Calculated properties

We ran r2SCAN meta-GGA on the molybdenum nickel silicide Mo12NiSi3 (Pmmm) (remark: metallic, and in good metals electrons carry most of the heat) and found that its K/G is 1.92, its longitudinal sound velocity is 6.97 km/s, its transverse sound velocity is 3.87 km/s, its average sound velocity is 4.31 km/s, its T_Debye is 526 K and its minimal lattice thermal conductivity (k_min) is 1.4 W/(m·K).

When AgPdSbO4 (Imma) is calculated with r2SCAN meta-GGA, the K/G is 4.34, the longitudinal sound velocity is 4.75 km/s, the transverse sound velocity is 1.99 km/s, the average sound velocity is 2.25 km/s, the T_Debye is 281 K and the minimal lattice thermal conductivity (k_min) is 0.85 W/(m·K).

When V6AuSb (Pm-3) is calculated with r2SCAN meta-GGA (remark: metallic, and in good metals electrons carry most of the heat), the K/G is 1.68, the longitudinal sound velocity is 5.29 km/s, the transverse sound velocity is 3.05 km/s, the average sound velocity is 3.38 km/s, the T_Debye is 407 K and the minimal lattice thermal conductivity (k_min) is 1.0 W/(m·K).

We ran r2SCAN meta-GGA on ordered Hf1.5Zr0.5Rh (P4mm) (remark: metallic, and in good metals electrons carry most of the heat) and found that its K/G is 2.54, its longitudinal sound velocity is 4.35 km/s, its transverse sound velocity is 2.21 km/s, its average sound velocity is 2.48 km/s, its T_Debye is 278 K and its minimal lattice thermal conductivity (k_min) is 0.69 W/(m·K).

When Pt3Sn2Bi intermetallic (Cmcm) is calculated with r2SCAN meta-GGA (remark: metallic, and in good metals electrons carry most of the heat), the K/G is 3.26, the longitudinal sound velocity is 3.72 km/s, the transverse sound velocity is 1.74 km/s, the average sound velocity is 1.96 km/s, the T_Debye is 211 K and the minimal lattice thermal conductivity (k_min) is 0.52 W/(m·K).

When the barium zirconium tungsten oxide Ba2ZrWO6 (I4/mmm) is calculated with r2SCAN+U, the K/G is 2.82, the longitudinal sound velocity is 5.82 km/s, the transverse sound velocity is 2.86 km/s, the average sound velocity is 3.21 km/s, the T_Debye is 394 K and the minimal lattice thermal conductivity (k_min) is 1.1 W/(m·K).

When Y6SnSi2Te3 (C2/m) is calculated with r2SCAN+rVV10 (remark: metallic, and in good metals electrons carry most of the heat), the K/G is 1.60, the longitudinal sound velocity is 4.63 km/s, the transverse sound velocity is 2.70 km/s, the average sound velocity is 3.00 km/s, the T_Debye is 294 K and the minimal lattice thermal conductivity (k_min) is 0.60 W/(m·K).

When AlSiTe3 (P-31m) is calculated with r2SCAN+rVV10, the K/G is 1.63, the longitudinal sound velocity is 3.29 km/s, the transverse sound velocity is 1.91 km/s, the average sound velocity is 2.12 km/s, the T_Debye is 205 K and the minimal lattice thermal conductivity (k_min) is 0.42 W/(m·K).

We ran r2SCAN+U on Ca2CoTiO6 (P21/c) and found that its K/G is 1.90, its longitudinal sound velocity is 8.55 km/s, its transverse sound velocity is 4.76 km/s, its average sound velocity is 5.30 km/s, its T_Debye is 719 K and its minimal lattice thermal conductivity (k_min) is 2.1 W/(m·K).

We ran r2SCAN meta-GGA on the lanthanum magnesium rhodium germanide La2MgRh3Ge4 (P-4m2) (remark: metallic, and in good metals electrons carry most of the heat) and found that its K/G is 2.87, its longitudinal sound velocity is 4.68 km/s, its transverse sound velocity is 2.28 km/s, its average sound velocity is 2.56 km/s, its T_Debye is 284 K and its minimal lattice thermal conductivity (k_min) is 0.71 W/(m·K).

We ran r2SCAN meta-GGA on the copper indium germanide Cu4InGe (F-43m) (remark: metallic, and in good metals electrons carry most of the heat) and found that its K/G is 3.02, its longitudinal sound velocity is 4.45 km/s, its transverse sound velocity is 2.13 km/s, its average sound velocity is 2.40 km/s, its T_Debye is 295 K and its minimal lattice thermal conductivity (k_min) is 0.83 W/(m·K).

We ran r2SCAN meta-GGA on NbNiCuZn intermetallic (P4mm) (remark: metallic, and in good metals electrons carry most of the heat) and found that its K/G is 2.74, its longitudinal sound velocity is 5.32 km/s, its transverse sound velocity is 2.63 km/s, its average sound velocity is 2.96 km/s, its T_Debye is 372 K and its minimal lattice thermal conductivity (k_min) is 1.1 W/(m·K).

We ran r2SCAN meta-GGA on LaPt2Si2 (P4/nmm) (remark: metallic, and in good metals electrons carry most of the heat) and found that its K/G is 2.79, its longitudinal sound velocity is 4.60 km/s, its transverse sound velocity is 2.27 km/s, its average sound velocity is 2.54 km/s, its T_Debye is 288 K and its minimal lattice thermal conductivity (k_min) is 0.73 W/(m·K).

We ran r2SCAN+rVV10 on C13H8BrClFNO (P-1) and found that its K/G is 2.33, its longitudinal sound velocity is 3.14 km/s, its transverse sound velocity is 1.64 km/s, its average sound velocity is 1.84 km/s, its T_Debye is 244 K and its minimal lattice thermal conductivity (k_min) is 0.71 W/(m·K).

When ordered ZrFeIrGa0.5Al0.5 (P-4m2) is calculated with r2SCAN meta-GGA (remark: metallic, and in good metals electrons carry most of the heat), the K/G is 2.79, the longitudinal sound velocity is 4.93 km/s, the transverse sound velocity is 2.43 km/s, the average sound velocity is 2.73 km/s, the T_Debye is 326 K and the minimal lattice thermal conductivity (k_min) is 0.88 W/(m·K).

When Sc3Au2In intermetallic (P-3m1) is calculated with r2SCAN meta-GGA (remark: metallic, and in good metals electrons carry most of the heat), the K/G is 3.31, the longitudinal sound velocity is 4.00 km/s, the transverse sound velocity is 1.85 km/s, the average sound velocity is 2.09 km/s, the T_Debye is 228 K and the minimal lattice thermal conductivity (k_min) is 0.58 W/(m·K).